With DFT (r2SCAN), we obtain for LaMn6GeO12 in P-1 (remark: the magnetic order is undecided) a maximum on-site magnetic moment of 3.85 μ_B, a magnetization of 0.06 T and a min(E_non-FM) − E_FM of -4 meV per magnetic atom.